Calculations on nickel(II) titanate (NiTiO3) (P1) with r²SCAN+U yield a Pugh's ductility index (B/G) of 2.19, a longitudinal sound velocity of 7.98 km s⁻¹, a transverse speed of sound of 4.25 km s⁻¹, a Debye-averaged speed of sound of 4.75 km s⁻¹, a θD of 654 K and a κ_min of 2.0 W m⁻¹ K⁻¹.
With r2SCAN, we obtain for ScNb3S6 (P6_322) a Pugh's ductility index (B/G) of 1.46, a longitudinal sound velocity of 6.30 km s⁻¹, a transverse speed of sound of 3.77 km s⁻¹, a Debye-averaged speed of sound of 4.17 km s⁻¹, a θD of 465 K and a κ_min of 1.1 W m⁻¹ K⁻¹.
Calculations on La4Se7S (P1) with r²SCAN+rVV10 yield a Pugh's ductility index (B/G) of 1.79, a longitudinal sound velocity of 4.43 km s⁻¹, a transverse speed of sound of 2.51 km s⁻¹, a Debye-averaged speed of sound of 2.79 km s⁻¹, a θD of 282 K and a κ_min of 0.61 W m⁻¹ K⁻¹.
With r2SCAN, we obtain for V5Se8 (C2/m) a Pugh's ductility index (B/G) of 1.48, a longitudinal sound velocity of 4.65 km s⁻¹, a transverse speed of sound of 2.78 km s⁻¹, a Debye-averaged speed of sound of 3.07 km s⁻¹, a θD of 336 K and a κ_min of 0.76 W m⁻¹ K⁻¹.
With r2SCAN, we obtain for MnSc2HfS6 (R3) a Pugh's ductility index (B/G) of 2.28, a longitudinal sound velocity of 5.69 km s⁻¹, a transverse speed of sound of 2.99 km s⁻¹, a Debye-averaged speed of sound of 3.34 km s⁻¹, a θD of 362 K and a κ_min of 0.86 W m⁻¹ K⁻¹.
Calculations on Lu2ZnO4 (Fd-3m) with r2SCAN yield a Pugh's ductility index (B/G) of 2.00, a longitudinal sound velocity of 5.31 km s⁻¹, a transverse speed of sound of 2.91 km s⁻¹, a Debye-averaged speed of sound of 3.24 km s⁻¹, a θD of 406 K and a κ_min of 1.1 W m⁻¹ K⁻¹.
With r2SCAN, we obtain for Li3AlGeO5 (Pna21) a Pugh's ductility index (B/G) of 1.65, a longitudinal sound velocity of 6.92 km s⁻¹, a transverse speed of sound of 4.01 km s⁻¹, a Debye-averaged speed of sound of 4.45 km s⁻¹, a θD of 608 K and a κ_min of 1.8 W m⁻¹ K⁻¹.
With r2SCAN, we obtain for BiTa7O19 (P-6c2) a Pugh's ductility index (B/G) of 5.63, a longitudinal sound velocity of 5.31 km s⁻¹, a transverse speed of sound of 2.01 km s⁻¹, a Debye-averaged speed of sound of 2.28 km s⁻¹, a θD of 293 K and a κ_min of 0.97 W m⁻¹ K⁻¹.
Calculations on Mn3F8·12H2O (P-1) with r²SCAN+U+rVV10 yield a Pugh's ductility index (B/G) of 2.75, a longitudinal sound velocity of 4.53 km s⁻¹, a transverse speed of sound of 2.24 km s⁻¹, a Debye-averaged speed of sound of 2.51 km s⁻¹, a θD of 363 K and a κ_min of 1.2 W m⁻¹ K⁻¹.
Calculations on TaNiRhPt (I-4m2) with r2SCAN (remark: metallic, and in good metals electrons carry most of the heat) yield a Pugh's ductility index (B/G) of 2.37, a longitudinal sound velocity of 5.18 km s⁻¹, a transverse speed of sound of 2.69 km s⁻¹, a Debye-averaged speed of sound of 3.01 km s⁻¹, a θD of 371 K and a κ_min of 1.0 W m⁻¹ K⁻¹.
Calculations on Pd6Sn2Sb (P-62m) with r2SCAN (remark: metallic, and in good metals electrons carry most of the heat) yield a Pugh's ductility index (B/G) of 3.87, a longitudinal sound velocity of 4.17 km s⁻¹, a transverse speed of sound of 1.83 km s⁻¹, a Debye-averaged speed of sound of 2.06 km s⁻¹, a θD of 238 K and a κ_min of 0.65 W m⁻¹ K⁻¹.
Calculations on Er4(Te4O10)(SO4)4 (P-1) with r2SCAN yield a Pugh's ductility index (B/G) of 1.10, a longitudinal sound velocity of 3.45 km s⁻¹, a transverse speed of sound of 2.21 km s⁻¹, a Debye-averaged speed of sound of 2.43 km s⁻¹, a θD of 295 K and a κ_min of 0.73 W m⁻¹ K⁻¹.
With r2SCAN, we obtain for Ag2TiSiO5 (P4/nmm) a Pugh's ductility index (B/G) of 5.16, a longitudinal sound velocity of 5.40 km s⁻¹, a transverse speed of sound of 2.12 km s⁻¹, a Debye-averaged speed of sound of 2.40 km s⁻¹, a θD of 306 K and a κ_min of 0.98 W m⁻¹ K⁻¹.
With r2SCAN, we obtain for copper germanate (CuGeO3) (P2_1/c) a Pugh's ductility index (B/G) of 2.45, a longitudinal sound velocity of 6.83 km s⁻¹, a transverse speed of sound of 3.51 km s⁻¹, a Debye-averaged speed of sound of 3.93 km s⁻¹, a θD of 540 K and a κ_min of 1.6 W m⁻¹ K⁻¹.
Calculations on LiHgNpO5 (C2/c) with r2SCAN yield a Pugh's ductility index (B/G) of 2.73, a longitudinal sound velocity of 3.31 km s⁻¹, a transverse speed of sound of 1.64 km s⁻¹, a Debye-averaged speed of sound of 1.85 km s⁻¹, a θD of 224 K and a κ_min of 0.61 W m⁻¹ K⁻¹.
Calculations on KTbMo2O8 (Pbcn) with r2SCAN yield a Pugh's ductility index (B/G) of 1.90, a longitudinal sound velocity of 3.61 km s⁻¹, a transverse speed of sound of 2.01 km s⁻¹, a Debye-averaged speed of sound of 2.23 km s⁻¹, a θD of 266 K and a κ_min of 0.68 W m⁻¹ K⁻¹.
With r2SCAN, we obtain for La8CuAl2 (C2/m) (remark: metallic, and in good metals electrons carry most of the heat) a Pugh's ductility index (B/G) of 2.45, a longitudinal sound velocity of 3.05 km s⁻¹, a transverse speed of sound of 1.57 km s⁻¹, a Debye-averaged speed of sound of 1.76 km s⁻¹, a θD of 167 K and a κ_min of 0.35 W m⁻¹ K⁻¹.
With r2SCAN, we obtain for Ti3V3C (Fd-3m) (remark: metallic, and in good metals electrons carry most of the heat) a Pugh's ductility index (B/G) of 3.12, a longitudinal sound velocity of 6.51 km s⁻¹, a transverse speed of sound of 3.09 km s⁻¹, a Debye-averaged speed of sound of 3.47 km s⁻¹, a θD of 432 K and a κ_min of 1.2 W m⁻¹ K⁻¹.
Calculations on MnZrO4 (P2/c) with r²SCAN+U yield a Pugh's ductility index (B/G) of 1.98, a longitudinal sound velocity of 7.66 km s⁻¹, a transverse speed of sound of 4.21 km s⁻¹, a Debye-averaged speed of sound of 4.69 km s⁻¹, a θD of 641 K and a κ_min of 1.9 W m⁻¹ K⁻¹.
With r²SCAN+U, we obtain for Co3Ti(PO4)4 (Pm) a Pugh's ductility index (B/G) of 1.25, a longitudinal sound velocity of 5.99 km s⁻¹, a transverse speed of sound of 3.73 km s⁻¹, a Debye-averaged speed of sound of 4.11 km s⁻¹, a θD of 545 K and a κ_min of 1.5 W m⁻¹ K⁻¹.
With r²SCAN+rVV10, we obtain for C2H6MnO6P2 (P-1) a Pugh's ductility index (B/G) of 2.39, a longitudinal sound velocity of 6.03 km s⁻¹, a transverse speed of sound of 3.13 km s⁻¹, a Debye-averaged speed of sound of 3.50 km s⁻¹, a θD of 494 K and a κ_min of 1.5 W m⁻¹ K⁻¹.
With r2SCAN, we obtain for Gd2Au2Sn (P4/mbm) (remark: metallic, and in good metals electrons carry most of the heat) a Pugh's ductility index (B/G) of 2.55, a longitudinal sound velocity of 3.41 km s⁻¹, a transverse speed of sound of 1.73 km s⁻¹, a Debye-averaged speed of sound of 1.94 km s⁻¹, a θD of 200 K and a κ_min of 0.46 W m⁻¹ K⁻¹.
Calculations on Hf2TiS6 (C2/m) with r²SCAN+rVV10 yield a Pugh's ductility index (B/G) of 1.43, a longitudinal sound velocity of 3.85 km s⁻¹, a transverse speed of sound of 2.32 km s⁻¹, a Debye-averaged speed of sound of 2.56 km s⁻¹, a θD of 275 K and a κ_min of 0.61 W m⁻¹ K⁻¹.
With r²SCAN+rVV10, we obtain for FeZr6Br14 (Cmce) a Pugh's ductility index (B/G) of 1.54, a longitudinal sound velocity of 3.10 km s⁻¹, a transverse speed of sound of 1.83 km s⁻¹, a Debye-averaged speed of sound of 2.03 km s⁻¹, a θD of 196 K and a κ_min of 0.40 W m⁻¹ K⁻¹.